{"compound": "FeNbTe5", "space_group": "No. 11", "method": "HSE", "theoretical Eg [eV]": 0.0}
{"compound": "La8GeP5", "space_group": "No. 82", "method": "r2SCAN+rVV10", "theoretical Eg [eV]": 0.0}
{"compound": "CoTi4Se8", "space_group": "No. 12", "method": "HSE", "theoretical Eg [eV]": 0.0}
{"compound": "Fe4NiPd2Pt2", "space_group": "No. 12", "method": "HSE", "theoretical Eg [eV]": 0.0}